Computed values

## rhombohedral In₅Br₄Cl [R3̄m, no. 166]
r²SCAN+rVV10 results
ΔE_hull: 80 meV atom⁻¹
E_coh: 2.76 eV atom⁻¹
mass density: 4.49 g/cm³

## monoclinic Fr₅USe₅ [C2/m, no. 12]
r²SCAN+rVV10 results
ΔE_hull: 37 meV atom⁻¹
mass density: 6.37 g/cm³
formation energy per atom including spin-orbit coupling: -1.320 eV atom⁻¹

## monoclinic Cu₂MnSnTe₂S₂ [C2, no. 5]
r2SCAN meta-GGA results
ΔE_hull: 72 meV atom⁻¹
E_coh: 3.50 eV atom⁻¹
mass density: 5.26 g/cm³
formation energy per atom including spin-orbit coupling: -0.408 eV atom⁻¹

## Cs4Pm3HoS8 [R-3m]
r²SCAN+rVV10 results
ΔE_hull: 6 meV atom⁻¹
mass density: 4.83 g/cm³

## trigonal PbEu₃I₈ [P3m1, no. 156]
r²SCAN+rVV10 results
ΔE_hull: 8 meV atom⁻¹
E_coh: 3.39 eV atom⁻¹
mass density: 5.37 g/cm³
formation energy per atom including spin-orbit coupling: -1.529 eV atom⁻¹

## monoclinic K₂Pb₃F₈ [C2/m, no. 12]
r2SCAN meta-GGA results
ΔE_hull: 90 meV atom⁻¹
E_coh: 3.91 eV atom⁻¹
mass density: 4.95 g/cm³
formation energy per atom including spin-orbit coupling: -2.503 eV atom⁻¹

## triclinic CsTlCo₂Cl₈ [P1̄, no. 2]
r²SCAN+U+rVV10 results
ΔE_hull: 169 meV atom⁻¹
mass density: 3.46 g/cm³
formation energy per atom including spin-orbit coupling: -1.053 eV atom⁻¹

## Rb6MgF8 [Fm-3m]
r2SCAN meta-GGA results
ΔE_hull: 47 meV atom⁻¹
E_coh: 3.94 eV atom⁻¹
mass density: 3.50 g/cm³

## CoAuS2 [P63/mmc]
r2SCAN meta-GGA results
ΔE_hull: 0.0 meV atom⁻¹
E_coh: 3.95 eV atom⁻¹
mass density: 7.89 g/cm³
formation energy per atom including spin-orbit coupling: -0.433 eV atom⁻¹

## monoclinic Y₂TiTe₄ [C2/m, no. 12]
r²SCAN+rVV10 results
ΔE_hull: 36 meV atom⁻¹
E_coh: 4.78 eV atom⁻¹
mass density: 5.67 g/cm³
formation energy per atom including spin-orbit coupling: -1.396 eV atom⁻¹

## triclinic C₁₅H₁₇F₂NO [P1̄, no. 2]
r²SCAN+rVV10 results
ΔE_hull: 278 meV atom⁻¹
E_coh: 4.74 eV atom⁻¹
mass density: 1.45 g/cm³

## orthorhombic Cs₂NaScSb₂ [Ibam, no. 72]
r²SCAN+rVV10 results
ΔE_hull: 0.0 meV atom⁻¹
E_coh: 2.93 eV atom⁻¹
mass density: 4.13 g/cm³
formation energy per atom including spin-orbit coupling: -0.853 eV atom⁻¹

## monoclinic Rb₂KSnF₈ [P2/m, no. 10]
r2SCAN meta-GGA results
ΔE_hull: 59 meV atom⁻¹
E_coh: 3.76 eV atom⁻¹
mass density: 3.42 g/cm³
formation energy per atom including spin-orbit coupling: -2.701 eV atom⁻¹

## Ba4Y2Fe2O11 [Pmc21]
r²SCAN+U results
ΔE_hull: 12 meV atom⁻¹
mass density: 5.65 g/cm³

## triclinic VN₃S₂Cl₂ [P1̄, no. 2]
r²SCAN+rVV10 results
ΔE_hull: 322 meV atom⁻¹
E_coh: 3.91 eV atom⁻¹
mass density: 2.61 g/cm³

## BaTa4O11 [R32]
r2SCAN meta-GGA results
ΔE_hull: 2 meV atom⁻¹
E_coh: 7.27 eV atom⁻¹
mass density: 8.17 g/cm³
formation energy per atom including spin-orbit coupling: -3.193 eV atom⁻¹

## triclinic Ba₄Bi₂O₉ [P1̄, no. 2]
r2SCAN meta-GGA results
ΔE_hull: 0.0 meV atom⁻¹
E_coh: 4.70 eV atom⁻¹
mass density: 7.02 g/cm³
formation energy per atom including spin-orbit coupling: -2.092 eV atom⁻¹

## monoclinic Rb₂NpCl₈ [C2/m, no. 12]
r²SCAN+U results
ΔE_hull: 30 meV atom⁻¹
mass density: 2.44 g/cm³

## triclinic C₉H₁₆ClCuNO₈ [P1̄, no. 2]
r²SCAN+rVV10 results
ΔE_hull: 144 meV atom⁻¹
E_coh: 4.51 eV atom⁻¹
mass density: 1.78 g/cm³

## triclinic C₁₀H₈N₄ [P1̄, no. 2]
r²SCAN+rVV10 results
ΔE_hull: 300 meV atom⁻¹
E_coh: 5.11 eV atom⁻¹
mass density: 1.45 g/cm³

## monoclinic CuMgMn₃O₈ [C2/m, no. 12]
r²SCAN+U results
ΔE_hull: 113 meV atom⁻¹
mass density: 4.49 g/cm³

## triclinic C₂₃H₂₇BrO₄ [P1, no. 1]
r²SCAN+rVV10 results
ΔE_hull: 181 meV atom⁻¹
E_coh: 4.78 eV atom⁻¹
mass density: 1.46 g/cm³

## triclinic C₁₆H₂₆B₂N₂O₈ [P1, no. 1]
r²SCAN+rVV10 results
ΔE_hull: 142 meV atom⁻¹
E_coh: 4.76 eV atom⁻¹
mass density: 1.47 g/cm³

## orthorhombic Ag₂GeSiTe₄ [Fmm2, no. 42]
r²SCAN+rVV10 results
ΔE_hull: 72 meV atom⁻¹
E_coh: 3.16 eV atom⁻¹
mass density: 5.74 g/cm³
formation energy per atom including spin-orbit coupling: -0.001 eV atom⁻¹

## C20H28NiS6 [P-1]
r²SCAN+rVV10 results
ΔE_hull: 93 meV atom⁻¹
E_coh: 4.51 eV atom⁻¹
mass density: 1.61 g/cm³

## tetragonal AgCu₃Cl₄ [I4̄2m, no. 121]
r2SCAN meta-GGA results
ΔE_hull: 56 meV atom⁻¹
E_coh: 3.03 eV atom⁻¹
mass density: 4.38 g/cm³

## monoclinic Na₃Sr₂PaS₆ [C2/m, no. 12]
r²SCAN+rVV10 results
ΔE_hull: 0.0 meV atom⁻¹
E_coh: 4.67 eV atom⁻¹
mass density: 3.78 g/cm³
formation energy per atom including spin-orbit coupling: -1.962 eV atom⁻¹

## tetragonal BeIn₂Se₄ [I4̄2m, no. 121]
r²SCAN+rVV10 results
ΔE_hull: 0.0 meV atom⁻¹
E_coh: 3.61 eV atom⁻¹
mass density: 5.14 g/cm³

## triclinic RbGeTaSe₅ [P1̄, no. 2]
r²SCAN+rVV10 results
ΔE_hull: 0.0 meV atom⁻¹
E_coh: 4.17 eV atom⁻¹
mass density: 5.46 g/cm³
formation energy per atom including spin-orbit coupling: -0.830 eV atom⁻¹

## Na2H2S [I4/mmm]
r2SCAN meta-GGA results
ΔE_hull: 39 meV atom⁻¹
E_coh: 2.68 eV atom⁻¹
mass density: 1.82 g/cm³

## monoclinic KCo₂Cr₃S₈ [C2/m, no. 12]
r2SCAN meta-GGA results
ΔE_hull: 26 meV atom⁻¹
E_coh: 4.09 eV atom⁻¹
mass density: 3.89 g/cm³

## rhombohedral Ba₂AuP [R3̄m, no. 166]
r²SCAN+rVV10 results
ΔE_hull: 82 meV atom⁻¹
E_coh: 3.96 eV atom⁻¹
mass density: 5.82 g/cm³
formation energy per atom including spin-orbit coupling: -0.985 eV atom⁻¹